Simulation summary

formula	space group	functional	result
CaMgBr4	C2/m	r2SCAN+rVV10	energy above hull 19 meV/atom; cohesive energy 3.65 eV/atom; density 3.62 g/cm³
Cs$_{2}$Zn(N$_{3}$)$_{4}$	Pca2$_{1}$	r²SCAN	energy above hull 166 meV/atom; cohesive energy 3.97 eV/atom; density 3.01 g/cm³
WTe$_{3}$O$_{12}$	P$\bar{1}$	r²SCAN	energy above hull 12 meV/atom; cohesive energy 4.32 eV/atom; density 6.68 g/cm³; formation energy with spin-orbit coupling -1.248 eV/atom
KMgAuSe$_{2}$	Cmme	r2SCAN+rVV10	energy above hull 16 meV/atom; cohesive energy 3.45 eV/atom; density 5.24 g/cm³; formation energy with spin-orbit coupling -1.046 eV/atom